Crystal & Space group & System & Method & Result \\
\hline
cubic Sn$_6$SiO$_8$ & No. 216 & - & DFT (r2SCAN) & K$_0$ 42 GPa \\
hexagonal yttrium oxide sulfide & - & - & DFT (r2SCAN) & principal EFG component V$_{zz}$ at the S site 1.71 ×10²¹ V/m²; asymmetry parameter η of the S EFG tensor 0.00; S NQCC (absolute value) 2.87 MHz; frequency of the uppermost S NQR line 1.44 MHz \\
triclinic C$_{22}$H$_{14}$O$_3$ & No. 2 & - & r2SCAN+rVV10 & energy separation ΔE to the next valence band 0.00 eV \\
alpha-ferrous molybdate & - & - & r2SCAN+U & computed electronic band gap 1.51 eV \\
rhombohedral K$_2$NaVF$_6$ & No. 166 & - & r2SCAN+U & m* of holes parallel to the (001) plane 20 m_0; hole mass parallel to the c-axis 35 m_0 \\
tetragonal ordered LaPd$_2$Sn$_{0.5}$Si$_{1.5}$ & No. 115 & - & DFT (r2SCAN) & Sn 5s orbital occupancy per atom 1.3; occupied Sn 5s band center relative to the Fermi level -7.86 eV; Sn 5p orbital occupancy per atom 2.6; occupied Sn 5p band center relative to the Fermi level -3.38 eV; Si 3p orbital occupancy per atom 2.8; occupied Si 3p band center relative to the Fermi level -3.15 eV \\
monoclinic EuY$_2$F$_8$ & No. 8 & - & DFT (r2SCAN) & depth of the opposite-spin VBM below the overall VBM 6.31 eV; CBM offset between the two spin channels 0.10 eV \\
orthorhombic Y$_2$IrAs & No. 38 & - & DFT (r2SCAN) & ρλ along the worst axis 184 ×10⁻¹⁶ Ω m² \\
Ca4MgPt & F-43m & - & DFT (r2SCAN) & Pt 5d orbital occupancy per atom 9.6; occupied Pt 5d band center relative to the Fermi level -3.10 eV \\
triclinic GaPSe$_2$S$_2$ & No. 1 & - & DFT (r2SCAN) & NLO coefficient d$_{powder}$ 32.8 pm/V; largest nonlinear optical coefficient d with fundamental and second harmonic polarised in the same direction 64.1 pm/V; Miller δ 0.260 pm/V \\
rhombohedral Rb$_2$AuBr & No. 166 & - & DFT (LDA) & V/N 37.4 Å^3/atom \\
alumotantite (aluminum orthotantalate) & - & N atom occupying an O lattice site, site 8d at 0.23 0.19 0.08 & r2SCAN with HSE06 band edges & ZPL energy for electron capture by the 0 charge state 2.77 eV \\